DFT results

When ordered CuIn0.5Ga0.5Te2 (space group I-4) is calculated with r2SCAN+rVV10 and r2SCAN, the highest thickness-shear piezoelectric coupling K² is 0.0 %, the maximum e_31,f of a clamped film is 0.03 C/m2 and the maximum harvesting FOM (e_31,f)²/(ε_0ε_r) is 0.01 GPa.
When Li4BH10N3 (space group I213) is calculated with r²SCAN, the incompressibility is 24 GPa.
When C9H6Br3N (space group P-1) is calculated with r2SCAN+rVV10, the ΔH_f is 0.0 eV atom⁻¹.
When NiNb (space group Cmcm) is calculated with r²SCAN, the calculated density is 8.74 g/cm³, the energy relative to competing phases is 94 meV atom⁻¹, the E_coh is 5.67 eV atom⁻¹ and the DOS at E_F is 0.79 per eV per atom.
When TiAl on an AlSb(110) substrate is calculated with r²SCAN, the interface energy E_int is 1.06 J/m^2.
We ran r2SCAN with spin–orbit coupling on ZrOF2 (space group Pnna) and found that its energy separation of the spin-split valence bands is 0.00 meV, its linear spin-splitting coefficient for holes is 0.00 eV Å, its conduction-band spin splitting Δ_c is 0.00 meV and its spin-splitting coefficient α for conduction electrons is 0.00 eV Å.
We ran r2SCAN+U on HfMnSb2O8 (space group Cmmm) and found that its Curie–Weiss temperature is -36 K.
When CeBaK2Br8 (space group Pmmm) is calculated with r2SCAN+rVV10, the m_h* along a is 0.76 m0, the c-axis hole mass m_h,c is 1.0 m0 and the hole effective mass along the b axis is 3.7 m0.